DFT results

At the DFT (r2SCAN) level, the cesium scandium tin fluoride CsScSnF6 in P3, No. 143 shows a formation enthalpy of -3.34 eV atom⁻¹.